First-principles data

[PBEsol] cubic perovskite KBiO3: volume of the conventional unit cell = 74.11 Å³, number of atoms in the cell = 5
[PBEsol] SrMg4O5 in C2/m, monoclinic: unit cell volume = 223.4 Å³, number of formula units Z = 2
[r2SCAN] SrNb2O6 in P21/c: volume of the conventional unit cell (36 atoms) = 477.4 Å³
[r²SCAN+SOC] ZrTiPd in P4/mmm: cell volume V = 108.1 Å³, number of atoms in the cell = 6, volume per atom = 18.01 Å³